Calculated properties

Ba4 O12 Ru3 Yb1 (Cm), T = 300 K by r2SCAN meta-GGA => median MFP of heat-carrying phonons 14 nm, median vg of heat-carrying phonons 2.3 km s⁻¹, median heat-carrier lifetime 6.0 ps
Nb4 Pd1 Se8 (P63/mmc) by r2SCAN meta-GGA => average volume per atom 21.0 Å³/atom
Li3 Pr1 Sb2 (P-3m1) by r2SCAN meta-GGA => main component Vzz of the EFG tensor at Sb 0.99 ×10²¹ V/m², Sb-site field-gradient asymmetry parameter 0.00, magnitude of CQ(Sb) 12.9 MHz, highest nuclear quadrupole resonance frequency of antimony 3.88 MHz
S2 Se4 Sn2 Zr1 (P-3m1) by CAM-B3LYP => theoretical direct gap Eg,dir 4.028 eV
F5 Li2 Mn1 (C2/c) by r2SCAN+U shifted to the HSE06 gap => index of refraction at 589 nm for light polarized 7° from the c-axis 1.45, refractive index at 589 nm for light polarized almost perpendicular to the bc plane 1.53, refractive index along the b axis at 589 nm 1.54
Cu2CdIn2Se5 (Cm) by DFT-LDA => average volume per atom 24.4 Å³/atom
Cd2 Li1 Pt1 (Fm-3m) by r2SCAN meta-GGA => L* (CIELAB colour) 89, a* (CIELAB colour) 1, CIELAB b* (+ yellow, − blue) 19, metric chroma C*ab 19
Mn3PSe8 (R-3m) by r2SCAN+rVV10 => E_hull 34 meV/atom, E_coh 3.48 eV per atom, theoretical density 5.34 g/cm^3
Al1 Pt1 Ru1 Ti1 (I-4m2) by rev-vdW-DF2 (remark: doubtful: it includes the strain energy of another functional's geometry) => E_form -0.89 eV per atom
Al2 Au2 Mg1 Y1 (P-3m1) by r2SCAN meta-GGA => dNN(Au–Al) 2.56 Å, dNN(Mg–Al) 2.91 Å, dNN(Y–Au) 3.20 Å
K1 Li1 Lu2 O4 (0001) surface (P-3m1) by r2SCAN meta-GGA => surface energy σ 0.50 J/m^2
Pt1 Y5 Zn4 (P4/mmm) by r2SCAN meta-GGA => ρλ along the worst axis 20.8 ×10⁻¹⁶ Ω m²